{"formula": "LaCePt₂In₆", "sg": "Amm2", "xc": "MACE-MPA-0 (machine-learned potential)", "cell volume (Z = 2) [Å³]": 499.6, "volume per atom [Å³]": 24.98}
{"formula": "MoIrSi", "sg": "P-62m", "xc": "GGA-PBEsol", "volume of the conventional unit cell [Å³]": 126.5, "number of formula units Z": 3}
{"formula": "Fe2Ni", "sg": "Pnma", "xc": "r²SCAN", "unit-cell volume (Z = 4) [Å³]": 137.6}
{"formula": "ZrNiGa", "sg": "P-62m", "xc": "r²SCAN", "cell volume V (Z = 3) [Å³]": 139.9, "volume per atom [Å³]": 15.54}
{"formula": "Mg₂RuAl", "sg": "Cmcm", "xc": "PET-OMat-S (machine-learned potential)", "volume of the conventional unit cell (16 atoms) [Å³]": 285.4}
{"formula": "CuCdScS₃", "sg": "Cm", "xc": "HSE06", "volume of the conventional unit cell [Å³]": 271.6, "number of atoms in the cell": 12}
{"formula": "CaMgPt₂O₆", "sg": "R3", "xc": "vdW-DF3-opt1", "unit cell volume (hexagonal axes, 30 atoms) [Å³]": 339.3}
{"formula": "cubic perovskite KSnI3", "sg": "Pm-3m", "xc": "GGA-PBEsol", "cell volume (5 atoms) [Å³]": 231.4}
{"formula": "LaAg₂Si₂", "sg": "Fmmm", "xc": "r²SCAN", "unit cell volume [Å³]": 395.5, "number of formula units Z": 4}
{"formula": "TiZnGe", "sg": "I4/mmm", "xc": "r²SCAN", "conventional cell volume [Å³]": 185.0, "number of formula units Z": 4, "volume per atom [Å³]": 15.42}
{"formula": "Nb₇W₆O₃₀", "sg": "P3", "xc": "BLYP", "volume of the unit cell [Å³]": 609.2, "number of formula units Z": 1, "volume per atom [Å³]": 14.17}
{"formula": "MgY2GaO", "sg": "P4/mmm", "xc": "r²SCAN", "unit cell volume [Å³]": 95.05, "number of formula units Z": 1, "volume per atom [Å³]": 19.01}
{"formula": "BiCrBPTe₆", "sg": "R3̄", "xc": "r²SCAN+rVV10", "unit-cell volume (hexagonal axes, Z = 6) [Å³]": 1763}
{"formula": "La24LuIn7O48", "sg": "Cm", "xc": "r²SCANh", "unit cell volume (Z = 2) [Å³]": 2624}
{"formula": "PtBi", "sg": "Pm3̄m", "xc": "MACE-MPA-0 (machine-learned potential)", "unit cell volume [Å³]": 43.55, "number of atoms in the cell": 2, "volume per atom [Å³]": 21.77}
{"formula": "BaAg₂SnS₄", "sg": "I222", "xc": "r²SCANh", "unit-cell volume [Å³]": 405.6, "number of atoms in the cell": 16}